Simulation summary

Pb5(PO4)3F [P6_3/m, no. 176] by DFT (r2SCAN) => electric field gradient Vzz at P -0.95 ×10²¹ V/m², P quadrupolar asymmetry parameter ηQ 0.82, electric field gradient Vzz at F -3.24 ×10²¹ V/m², F quadrupolar asymmetry parameter ηQ 0.00
Sr2Pd3PtAs4 (strontium palladium platinum arsenide) [P-4m2, no. 115] by hybrid DFT (HSE06) => computed band gap with SOC 0.00 eV
Ag2ZnSnTe4 (silver zinc tin telluride) [I-4, no. 82], holes in the valence band by HSE06 + SOC => max. power factor/τ (T = 300 K) 5.1 ×10¹⁰ W/(m K² s), max. power factor/τ (T = 600 K) 16 ×10¹⁰ W/(m K² s), max. power factor/τ (T = 900 K) 30 ×10¹⁰ W/(m K² s)
Sc-Ti-In compound Sc6TiIn5 [Cmmm, no. 65] by DFT (r2SCAN) => computed band gap 0.00 eV
cubic germanium telluride [Fm-3m, no. 225] by r2SCAN + SOC (remark: The undoped crystal's own electrons and holes change the coefficient by 10 μV/K or more up to 10¹⁸ per cm³ at 300 K, up to 10¹⁹ at 600 K and up to 10²⁰ at 900 K, and the second set's often at heavier doping and lower temperature too. Those values hang on the gap, and on giving electrons and holes the same relaxation time. r2SCAN can close a real gap. HSE06 gives these bands a gap of 0.29 eV) => intrinsic Seebeck coefficient at room temperature 78 uV/K, intrinsic Seebeck coefficient at 600 K 68 uV/K, intrinsic Seebeck coefficient at 900 K 40 uV/K
AgGeTe4 [P21/m] by r2SCAN+rVV10 => 4d orbital population per Ag atom (occupied states) 9.8, occupied Ag 4d band center relative to the Fermi level -4.53 eV, 4s orbital population per Ge atom (occupied states) 1.8, occupied Ge 4s band center relative to the Fermi level -7.32 eV, 4p orbital population per Ge atom (occupied states) 2.3, 5s orbital population per Te atom (occupied states) 1.9
Tl3TiBr6 [P21/c] by r2SCAN+U+rVV10 => VBM-referenced center of mass of the occupied Br 4p partial DOS -2.41 eV
C8H8FNO [Cc, no. 9] by r2SCAN+rVV10 shifted to the HSE06 gap => principal refractive index at 589 nm (15° from a) 1.69, refractive index for 589 nm light polarised parallel to the b-axis 1.78, principal refractive index at 589 nm (axis inclined 11° to c) 1.82
La-Co-Pt compound La3CoPt [P2_1/c, no. 14] by DFT (r2SCAN) => electric field gradient Vzz at Co 7.43 ×10²¹ V/m², Co quadrupolar asymmetry parameter ηQ 0.81, magnitude of CQ(Co) 75.5 MHz, highest NQR transition frequency for Co 15.0 MHz
CaRu4B4 (calcium ruthenium boride) [P4_2/n, no. 86] by DFT (r2SCAN) => unscreened Drude plasma frequency ħω_p 2.24 eV, smallest principal Drude plasma energy ħω_p 2.02 eV, energy of the lowest-lying plasmon 20.91 eV, absorptance averaged over the solar spectrum in the opaque limit 49 %, daylight transmittance of a 10 nm film 23 %, hyperbolic window width 0.00 eV
Mg16Al12Sb (magnesium aluminum antimonide) [Cm, no. 8], antimony-121 Mössbauer spectra by DFT (r2SCAN) => Sb Mössbauer shift δ (w.r.t. InSb) -1.46 mm/s, Sb quadrupole coupling constant -2.88 mm/s, electric field gradient Vzz at Sb 6.57 ×10²¹ V/m², Sb quadrupolar asymmetry parameter ηQ 0.30
C13H17ClN4O4 [P2_1, no. 4] by r2SCAN+rVV10 => first-neighbor distance r(C–Cl) 1.81 Å
La-Bi compound LaBi3 [Pm-3m, no. 221] by r2SCAN+rVV10 => 450 nm reflectance 65 %, 550 nm reflectance 68 %, 633 nm reflectance 72 %, 650 nm reflectance 72 %
BaAuSF [Cmme], Eu on Ba's site by r2SCAN with HSE06 band edges => unpaired electron number in the q = 0 state 7
gallium(II) sulfide [R-3m, no. 166] by DFT (r2SCAN) => directional harmonic mean hole mass ⟨1/mh*⟩⁻¹ 0.529 m_0
K-Hg compound K3Hg2 [Immm, no. 71] by DFT (r2SCAN) => worst-axis resistivity scaling figure of merit ρ0 × λ 43.9 ×10⁻¹⁶ Ω m²
Ni-struvite (NH4NiPO4·6H2O) by r2SCAN+U+rVV10 shifted to the HSE06 gap => refractive index n along [100] at λ = 589 nm 1.53, refractive index for 589 nm light polarised parallel to the b-axis 1.53, refractive index at 589 nm for light polarized along c 1.52; vs expt.: refractive index = 1.53 (at 589 nm, middle principal value), refractive index = 1.534 (at 589 nm, greatest principal value)
Pm-3m Ca3PN(100)/Pm-3m BaSnO3(100) heterojunction by r2SCAN+rVV10 with HSE06 band edges => valence-band edge of Ca3PN above that of BaSnO3 3.22 eV, conduction-band edge of Ca3PN above that of BaSnO3 2.25 eV
Al2CS [I-42d, no. 122] by DFT (r2SCAN) (remark: without LO-TO splitting) => maximum zone-center phonon frequency (no LO-TO splitting) 767 cm-1
CsSn2MoF8 (cesium tin molybdenum fluoride) [P-1, no. 2] by r2SCAN+U => electron density-of-states effective mass 0.72 m_0, conduction-band effective DOS at room temperature 1.5e+19 cm^-3, gap to the next-higher conduction band in the same spin channel 1.42 eV, opposite-spin CB edge relative to the overall CB minimum 0.05 eV, effective mass (holes) 3.0 m_0, hole DOS mass mdh 2.4 m_0
Bi2(SeO3)2(SeO4) [C2/c, no. 15] by DFT (r2SCAN) => first-order pressure coefficient of the electronic gap -0.1 meV/GPa, computed slope of Eg versus the natural logarithm of volume 0.00 eV, computed dE_g^dir/d ln V -0.30 eV, bulk modulus under hydrostatic loading 33.6 GPa
CaZrGeO5 [P-1, no. 2], La dopant on a Ca site (LaCa), under the most favorable growth conditions for the defect by r2SCAN with HSE06 band edges => ΔHf (EF = E_VBM + Eg/2) -0.46 eV
Ba2SnO2Se2 [I4/mmm, no. 139] by DFT (r2SCAN) => electronic dielectric constant 5.98, ionic dielectric constant 14.4, refractive index 2.44, n_max − n_min 0.221, sub-bandgap reflectance 0.176, high-frequency polarizability α∞ 23.5 Å³ per formula unit
C26H24Cl2CoN4O8 [P-1, no. 2] by r2SCAN+rVV10 => Co magnetic moment 2.60 μ_B